crystal, space group, method, volume of the conventional unit cell [Å³], number of formula units Z
Ba2H2O, #72, HSEsol, 474.2, 4